Sr₃MgGe₂O₈ (C2/c) by r2SCAN meta-GGA => elastic tensor component C11 145 GPa, elastic tensor component C12 78.0 GPa, elastic tensor component C13 37.9 GPa, elastic tensor component C22 191 GPa, elastic tensor component C23 54.1 GPa, elastic tensor component C33 214 GPa
davidlloydite (Zn₃(AsO₄)₂·4H₂O) by r2SCAN meta-GGA => elastic tensor component C24 -6.0 GPa, elastic tensor component C25 10.1 GPa, elastic tensor component C26 -4.3 GPa, elastic tensor component C34 -7.0 GPa, elastic tensor component C35 7.8 GPa, elastic tensor component C36 -4.9 GPa
AuIrF6 (P-1) by r2SCAN meta-GGA => elastic tensor component C44 9.3 GPa, elastic tensor component C55 27.1 GPa, elastic tensor component C66 9.1 GPa, elastic tensor component C14 -8.8 GPa, elastic tensor component C15 6.8 GPa, elastic tensor component C16 -1.0 GPa
K₂Se₃ (Cmc2₁) by r2SCAN+rVV10 and r2SCAN => elastic tensor component C44 10.9 GPa, elastic tensor component C55 15.2 GPa, elastic tensor component C66 11.8 GPa
Ag₃(PF₆)Cl₂ (C2/m) by r2SCAN meta-GGA => elastic tensor component C46 2.1 GPa
CaZr₄S₈ (C2/m) by r2SCAN meta-GGA => elastic tensor component C46 -0.6 GPa
SmMoO₄Br (P1̄) by r2SCAN meta-GGA => elastic tensor component C44 8.8 GPa, elastic tensor component C55 28.4 GPa, elastic tensor component C66 10.4 GPa, elastic tensor component C14 3.7 GPa, elastic tensor component C15 4.6 GPa, elastic tensor component C16 -6.0 GPa
Ba₅Bi₂O₁₀ (Cc) by r2SCAN meta-GGA => elastic tensor component C11 80.1 GPa, elastic tensor component C12 32.7 GPa, elastic tensor component C13 38.7 GPa, elastic tensor component C22 86.8 GPa, elastic tensor component C23 40.4 GPa, elastic tensor component C33 160 GPa